r²SCAN+rVV10 gives Na3As-type trisodium antimonide an average Na Bader charge of 0.78 e and an average Sb Bader charge of -2.33 e.
r²SCAN gives Pt5Ag3 (C2/m, No. 12) an average Pt Bader charge of -0.12 e and an average Ag Bader charge of 0.20 e.